Simulation summary

Na4ThMo4O16 [#88] | r2SCAN shifted to the HSE06 gap | direct absorption edge (α = 1 μm⁻¹) 5.54 eV | computed offset of the absorption onset above the band gap 0.11 eV | direct absorption edge (α = 10 μm⁻¹) 5.73 eV | coefficient of direct absorption for 589 nm light 0.00 per μm | ideal PCE at 0.5 μm absorber thickness (direct transitions only) 0.0 %